Calculated properties

Task: estimate the HSE06 with spin–orbit coupling result for Nb2FePdSn2 (space group I-42d, No. 122).
Answer: intrinsic carrier density at 600 K 8.5e+16 cm⁻³ and intrinsic carrier density at 900 K 2.2e+18 cm⁻³

Q: What does r2SCAN with spin–orbit coupling give for SrCaAgBi (space group F-43m, No. 216) (remark: The undoped crystal's own electrons and holes change the coefficient by 10 μV/K or more up to 10¹⁹ per cm³ at 300 K, up to 10²⁰ at 600 K and up to 10²⁰ at 900 K, and the second set's often at heavier doping and lower temperature too. Those values, of which some even have their sign reversed, hang on the gap, and on giving electrons and holes the same relaxation time. r2SCAN usually makes a gap too narrow. HSE06 gives these bands a gap of 0.05 eV)?
A: The intrinsic carrier density at 300 K is 8.8e+18 cm⁻³, the intrinsic carrier density at 600 K is 4.4e+19 cm⁻³ and the intrinsic carrier density at 900 K is 1.1e+20 cm⁻³.

Q: What does r2SCAN with spin–orbit coupling give for cubic CdO2?
A: The intrinsic carrier density at 900 K is 5.1e+15 cm⁻³.

Q: What does HSE06 with spin–orbit coupling give for cubic antiperovskite Sr3BiN?
A: The intrinsic carrier density at 300 K is 6.9e+13 cm⁻³, the intrinsic carrier density at 600 K is 6.2e+16 cm⁻³ and the intrinsic carrier density at 900 K is 8.2e+17 cm⁻³.

Q: What does r2SCAN with spin–orbit coupling give for Ba2MgAsP (space group Cmc2_1, No. 36)?
A: The intrinsic carrier density at 600 K is 2.2e+14 cm⁻³ and the intrinsic carrier density at 900 K is 3.2e+16 cm⁻³.

Q: What does r2SCAN with spin–orbit coupling give for half-Heusler HfRhBi (remark: The undoped crystal's own electrons and holes change the coefficient by 10 μV/K or more up to 10¹⁸ per cm³ at 600 K and up to 10¹⁹ at 900 K, and the second set's often at heavier doping and lower temperature too. Those values hang on the gap, and on giving electrons and holes the same relaxation time. HSE06 gives these bands a gap of 0.76 eV)?
A: The intrinsic carrier density at 300 K is 2.4e+14 cm⁻³, the intrinsic carrier density at 600 K is 1.5e+17 cm⁻³ and the intrinsic carrier density at 900 K is 1.9e+18 cm⁻³.

Task: estimate the r2SCAN with spin–orbit coupling result for Sr2Mg2P3 (space group C2/m, No. 12) (remark: The undoped crystal's own electrons and holes change the coefficient by 10 μV/K or more up to 10¹⁹ per cm³ at 900 K, and the second set's often at heavier doping and lower temperature too. Those values hang on the gap, and on giving electrons and holes the same relaxation time. r2SCAN usually makes a gap too narrow. HSE06 gives these bands a gap of 1.10 eV).
Answer: intrinsic carrier density at 600 K 5.9e+16 cm⁻³ and intrinsic carrier density at 900 K 1.3e+18 cm⁻³

Task: estimate the r2SCAN with spin–orbit coupling result for Y5ScN6 (space group C2/m) (remark: The undoped crystal's own electrons and holes change the coefficient by 10 μV/K or more up to 10¹⁸ per cm³ at 600 K and up to 10¹⁹ at 900 K, and the second set's often at heavier doping and lower temperature too. Those values, of which some even have their sign reversed, hang on the gap, and on giving electrons and holes the same relaxation time. r2SCAN usually makes a gap too narrow. HSE06 gives these bands a gap of 1.05 eV).
Answer: intrinsic carrier density at 300 K 6.5e+14 cm⁻³, intrinsic carrier density at 600 K 3.4e+17 cm⁻³ and intrinsic carrier density at 900 K 3.8e+18 cm⁻³

Task: estimate the r2SCAN with spin–orbit coupling result for Au2SeS (space group Cm, No. 8) (remark: The undoped crystal's own electrons and holes change the coefficient by 10 μV/K or more up to 10¹⁸ per cm³ at 300 K, up to 10¹⁹ at 600 K and up to 10²⁰ at 900 K, and the second set's often at heavier doping and lower temperature too. Those values, of which some even have their sign reversed, hang on the gap, and on giving electrons and holes the same relaxation time. r2SCAN usually makes a gap too narrow. HSE06 gives these bands a gap of 0.55 eV).
Answer: intrinsic carrier density at 300 K 2.3e+17 cm⁻³, intrinsic carrier density at 600 K 7e+18 cm⁻³ and intrinsic carrier density at 900 K 2.8e+19 cm⁻³

Q: What does r2SCAN with spin–orbit coupling give for Sr3In4Pb (space group Cmcm, No. 63) (remark: The undoped crystal's own electrons and holes change the coefficient by 10 μV/K or more up to 10²⁰ per cm³ at 300 K, up to 10²¹ at 600 K and up to 10²¹ at 900 K, and the second set's often at heavier doping and lower temperature too. Those values hang on the overlap, and on giving electrons and holes the same relaxation time. r2SCAN can close a real gap. HSE06 gives these bands no gap)?
A: The intrinsic carrier density at 300 K is 3.2e+20 cm⁻³, the intrinsic carrier density at 600 K is 3.9e+20 cm⁻³ and the intrinsic carrier density at 900 K is 5e+20 cm⁻³.

Q: What does HSE06 with spin–orbit coupling give for BiAsSe3 (space group P2_1/m, No. 11)?
A: The intrinsic carrier density at 600 K is 9.9e+16 cm⁻³ and the intrinsic carrier density at 900 K is 2.1e+18 cm⁻³.

Q: What does HSE06 with spin–orbit coupling give for Sb8Te9 (space group R-3m, No. 166)?
A: The intrinsic carrier density at 300 K is 8.6e+18 cm⁻³, the intrinsic carrier density at 600 K is 2.3e+19 cm⁻³ and the intrinsic carrier density at 900 K is 4.5e+19 cm⁻³.

Q: What does HSE06 with spin–orbit coupling give for ZnMoN2 (space group P6_3mc, No. 186)?
A: The intrinsic carrier density at 300 K is 6e+14 cm⁻³, the intrinsic carrier density at 600 K is 3.2e+17 cm⁻³ and the intrinsic carrier density at 900 K is 3.5e+18 cm⁻³.

Q: What does r2SCAN with spin–orbit coupling give for SrSc2S4 (space group Pnma)?
A: The intrinsic carrier density at 900 K is 2.4e+15 cm⁻³.

Q: What does HSE06 with spin–orbit coupling give for K2AuP (space group Cmcm, No. 63)?
A: The intrinsic carrier density at 900 K is 2.3e+16 cm⁻³.

Q: What does r2SCAN with spin–orbit coupling give for ZnSnP14 (space group Pnma, No. 62) (remark: The undoped crystal's own electrons and holes change the coefficient by 10 μV/K or more up to 10¹⁸ per cm³ at 900 K, and the second set's often at heavier doping and lower temperature too. Those values hang on the gap, and on giving electrons and holes the same relaxation time. r2SCAN usually makes a gap too narrow. In the DFT code and without spin-orbit coupling, HSE06 gives these bands a gap of 1.88 eV)?
A: The intrinsic carrier density at 900 K is 6.2e+16 cm⁻³.

Task: estimate the HSE06 with spin–orbit coupling result for clausthalite (PbSe).
Answer: intrinsic carrier density at 300 K 9.5e+16 cm⁻³, intrinsic carrier density at 600 K 1.5e+18 cm⁻³ and intrinsic carrier density at 900 K 6.2e+18 cm⁻³